First-principles data

Crystal & Symmetry & Theory & Result \\
\hline
LaPd2SbAs & Cmcm & DFT-PBEsol & unit cell volume 414.7 Å³; number of atoms in the cell 20 \\
CsPbI2Br & Pnma & DFT-HSE06 & cell volume V (Z = 4) 929.4 Å³ \\
monoclinic Zr$_6$SiGe$_5$ & No. 5 & DFT-PBEsol & cell volume (24 atoms) 435.0 Å³ \\
triclinic W$_2$OsTe$_4$ & No. 2 & DFT-PBEsol & unit cell volume 346.6 Å³; number of formula units Z 2 \\
monoclinic La$_2$Ga$_2$Te$_3$Se & No. 6 & DFT-PBEsol & unit cell volume 215.9 Å³; number of formula units Z 1 \\
cubic HfAuGa & No. 216 & DFT-PBEsol & unit cell volume 236.2 Å³; number of atoms in the cell 12; volume per atom 19.68 Å³ \\
rhombohedral silicon & No. 148 & DFT-PBE & cell volume (hexagonal axes, 51 atoms) 896.6 Å³; volume per atom 17.58 Å³ \\
tetragonal Cs$_2$Mg$_5$V$_2$Sn & No. 139 & DFT-PBE & volume of the unit cell (Z = 2) 671.6 Å³ \\
tetragonal cadmium aluminum selenide & No. 121 & r2SCAN+rVV10 & conventional cell volume 353.9 Å³; number of atoms in the cell 14; volume per atom 25.28 Å³ \\
tetragonal cadmium cyanamide & No. 119 & PET-OMat-S (machine-learned potential) & volume of the conventional unit cell 138.9 Å³; number of atoms in the cell 8 \\
orthorhombic NbMoCu$_2$Al$_4$ & No. 21 & MACE-MPA-0 (machine-learned potential) & unit cell volume 710.8 Å³; number of atoms in the cell 48 \\
cubic boron arsenide & No. 216 & BLYP & unit-cell volume 116.3 Å³; number of formula units Z 4 \\
tetragonal RuSb$_2$O$_6$ & No. 136 & DFT-r2SCAN & cell volume 209.7 Å³; number of atoms in the cell 18; volume per atom 11.65 Å³ \\
tetragonal Pb$_2$ClF$_5$ & No. 107 & DFT-PBEsol & conventional cell volume (Z = 2) 389.0 Å³ \\
orthorhombic NaLiMg$_2$B$_2$N$_4$ & No. 21 & DFT-PBEsol & volume of the conventional unit cell 271.9 Å³; number of formula units Z 2 \\
tetragonal SrSm$_2$FeSe$_5$ & No. 140 & DFT-r2SCAN & conventional cell volume 906.1 Å³; number of atoms in the cell 36 \\
trigonal Co$_7$Si$_6$O$_{12}$Cl$_{14}$ & No. 147 & r2SCAN+U+rVV10 & unit cell volume 1398 Å³; number of formula units Z 2 \\
rhombohedral SrCdBiH & No. 166 & r2SCANh & unit cell volume (hexagonal axes, 24 atoms) 656.9 Å³ \\
cubic HfNb$_3$Co$_8$Al$_4$ & No. 221 & DFT-PBEsol & volume of the conventional unit cell (Z = 1) 206.1 Å³ \\
cubic Cd$_6$Si$_2$N & No. 225 & DFT-PBEsol & unit cell volume 675.8 Å³; number of formula units Z 4 \\
rhombohedral La$_4$Mn$_3$Co$_5$Ge$_4$ & No. 160 & DFT (LDA) & volume of the conventional unit cell (hexagonal axes) 844.0 Å³; number of formula units Z 3 \\
trigonal BaCu$_2$GeS$_4$ & No. 152 & DFT-HSE06 & cell volume V 526.3 Å³; number of atoms in the cell 24; volume per atom 21.93 Å³ \\
tetragonal Os$_2$Si & No. 139 & DFT-PBE & volume of the conventional unit cell 80.64 Å³; number of formula units Z 2 \\
tetragonal W$_5$TiAl$_2$ & No. 115 & PET-OMAD-S (machine-learned potential) & volume of the conventional unit cell 121.8 Å³; number of formula units Z 1 \\
trigonal W$_2$Mo$_2$Se$_7$Te & No. 156 & rev-vdW-DF2 & cell volume 253.3 Å³; number of formula units Z 1 \\
Al6Se7 & P21/m & DFT-PBEsol & volume of the conventional unit cell (26 atoms) 536.8 Å³ \\
orthorhombic La$_2$CuSbSe$_5$ & No. 46 & r2SCAN+rVV10 & cell volume V (36 atoms) 868.3 Å³ \\
cubic ThIrSb & No. 216 & DFT-r2SCAN & unit cell volume 305.8 Å³; number of formula units Z 4 \\
cubic MnCoPtAl & No. 216 & DFT-PBEsol & cell volume 206.5 Å³; number of atoms in the cell 16 \\
monoclinic Sr$_2$Pd$_2$Mn$_2$Si$_3$Ge & No. 5 & DFT-PBEsol & cell volume V 360.2 Å³; number of formula units Z 2 \\
tetragonal Ca$_2$As & No. 139 & DFT-PBEsol & unit cell volume (Z = 4) 316.5 Å³ \\
cubic HfV$_4$W & No. 216 & DFT-r2SCAN & unit cell volume (24 atoms) 359.9 Å³; volume per atom 14.99 Å³ \\